Simulation summary

[r2SCAN+rVV10] MgTe (P42/mnm): volume of the conventional unit cell (8 atoms) = 278.1 Å³
[DFT (PBEsol)] NaCdIrH6 (F-43m): unit cell volume = 329.0 Å³, number of formula units Z = 4
[PET-MAD-S 1.6 (machine-learned potential)] HfGeSe4 (I41/a): conventional cell volume = 548.2 Å³, number of atoms in the cell = 24, volume per atom = 22.84 Å³
[r2SCAN+U+rVV10] Fe3(SO4)2(OH)5·2H2O (P1): cell volume = 262.2 Å³, number of atoms in the cell = 29